formula, symmetry, case, functional, highest power factor over relaxation time (300 K) [×10¹⁰ W/(m K² s)], highest power factor over relaxation time (600 K) [×10¹⁰ W/(m K² s)], highest power factor over relaxation time (900 K) [×10¹⁰ W/(m K² s)]
Ca5MgSe6, C2/m, p-type transport, r²SCAN + SOC, 5.7, 15, 28